Ga1 Pt1 Y2 [P21/m, monoclinic] was studied in r2SCAN, where its resistivity times mean free path along worst axis equals 25.4 ×10⁻¹⁶ Ω m².
Within r2SCAN, Ca1 In1 Zn10 [Pmmm, orthorhombic] is found to have a resistivity times mean free path along worst axis of 13.9 ×10⁻¹⁶ Ω m².
Within r2SCAN, Au5 Ga1 Mg2 [I4/mmm, tetragonal] is found to have a resistivity times mean free path along worst axis of 12.9 ×10⁻¹⁶ Ω m².
Within r2SCAN, N2 W1 Y1 [Pnma, orthorhombic] is found to have a resistivity times mean free path along worst axis of 115 ×10⁻¹⁶ Ω m².
Co6 Ti1 Zr5 [C2/m, monoclinic] was studied in r2SCAN, where its resistivity times mean free path along worst axis equals 52.4 ×10⁻¹⁶ Ω m².
Pt1 Y8 Zn2 [C2/m, monoclinic] was studied in r2SCAN, where its resistivity times mean free path along worst axis equals 34.8 ×10⁻¹⁶ Ω m² and its spin polarisation of current equals 10 %.
Within r2SCAN, Ge1 Mo2 Ni3 [P63/mmc, hexagonal] is found to have a resistivity times mean free path along worst axis of 22.8 ×10⁻¹⁶ Ω m².
Bi1 In6 Sn1 [P4/mmm, tetragonal] was studied in r2SCAN, where its resistivity times mean free path along worst axis equals 11.4 ×10⁻¹⁶ Ω m².
Ga5 Mg6 [C2/m, monoclinic] was studied in r2SCAN, where its resistivity times mean free path along worst axis equals 16.4 ×10⁻¹⁶ Ω m².
Within r2SCAN, Ir1 La4 Pt2 [C2/m, monoclinic] is found to have a resistivity times mean free path along worst axis of 28.0 ×10⁻¹⁶ Ω m².
Au1 Ni2 Pt1 Sc4 [R-3m, rhombohedral] was studied in r2SCAN, where its resistivity times mean free path along worst axis equals 12.2 ×10⁻¹⁶ Ω m².
Within r2SCAN, BaPd4In2Sn [R-3m] is found to have a resistivity times mean free path along worst axis of 33.1 ×10⁻¹⁶ Ω m².
Within r2SCAN, Ti1 Zn2 Zr3 [P4/mmm, tetragonal] is found to have a resistivity times mean free path along worst axis of 31.4 ×10⁻¹⁶ Ω m².
Ag1 Ba2 Bi4 Pt3 [P-4m2, tetragonal] was studied in r2SCAN+rVV10, where its resistivity times mean free path along worst axis equals 41.5 ×10⁻¹⁶ Ω m².
Al3 Mg1 Zn1 [P21/m, monoclinic] was studied in r2SCAN, where its resistivity times mean free path along worst axis equals 11.3 ×10⁻¹⁶ Ω m².
Within r2SCAN, Ag7 La3 Si4 [C2/m, monoclinic] is found to have a resistivity times mean free path along worst axis of 53.9 ×10⁻¹⁶ Ω m².
Within r2SCAN, Pd2Ag4Au3 [C2/m] is found to have a resistivity times mean free path along worst axis of 14.5 ×10⁻¹⁶ Ω m².
Within r2SCAN, Pd3 Se1 [Cmcm, orthorhombic] is found to have a resistivity times mean free path along worst axis of 40.2 ×10⁻¹⁶ Ω m².
Within r2SCAN, Ag1 Sn1 Zr1 [P63mc, hexagonal] is found to have a resistivity times mean free path along worst axis of 67.9 ×10⁻¹⁶ Ω m².
Mg1 Pt2 Sr1 Zr1 [I-4m2, tetragonal] was studied in r2SCAN, where its resistivity times mean free path along worst axis equals 20.5 ×10⁻¹⁶ Ω m².
Within r2SCAN, Ca1 Ge2 Rh1 Zn1 [I-4m2, tetragonal] is found to have a resistivity times mean free path along worst axis of 14.8 ×10⁻¹⁶ Ω m².
At1 C2 Ca2 [C2/c, monoclinic] was studied in r2SCAN, where its resistivity times mean free path along worst axis equals 50.3 ×10⁻¹⁶ Ω m².
Within r2SCAN, Co1 Pd1 Se4 [P21/c, monoclinic] is found to have a resistivity times mean free path along worst axis of 29.2 ×10⁻¹⁶ Ω m² and a spin polarisation of current of 47 %.
Li1 Pa5 Se8 [I-4, tetragonal] was studied in r2SCAN, where its resistivity times mean free path along worst axis equals 166 ×10⁻¹⁶ Ω m² and its spin polarisation of current equals -14 %.
B1 In1 Ni2 Ru1 [P4/mmm, tetragonal] was studied in r2SCAN, where its resistivity times mean free path along worst axis equals 36.3 ×10⁻¹⁶ Ω m².
Cu5 Ga1 Pt6 [Immm, orthorhombic] was studied in r2SCAN, where its resistivity times mean free path along worst axis equals 10.4 ×10⁻¹⁶ Ω m².
Within r2SCAN, V4MnSi3 [I4/mcm] is found to have a resistivity times mean free path along worst axis of 40.6 ×10⁻¹⁶ Ω m².
La3 Ni2 [R-3c, rhombohedral] was studied in r2SCAN, where its resistivity times mean free path along worst axis equals 36.9 ×10⁻¹⁶ Ω m².
Ca2Pd2Al [Fdd2] was studied in r2SCAN, where its resistivity times mean free path along worst axis equals 45.3 ×10⁻¹⁶ Ω m².
Ga1 Ni1 Rh1 Zr1 [I-4m2, tetragonal] was studied in r2SCAN, where its resistivity times mean free path along worst axis equals 65.8 ×10⁻¹⁶ Ω m².
Al2 C3 N3 Zr8 [P-3m1, trigonal] was studied in r2SCAN, where its resistivity times mean free path along worst axis equals 49.9 ×10⁻¹⁶ Ω m².
C1 Ge1 Mg1 Sc2 [P4/mmm, tetragonal] was studied in r2SCAN, where its resistivity times mean free path along worst axis equals 85.7 ×10⁻¹⁶ Ω m².